InScAlN$_{3}$ (No. 156) by PET-MAD-S 1.6 (machine-learned potential) -> unit cell volume 64.16 Å³, number of formula units Z 1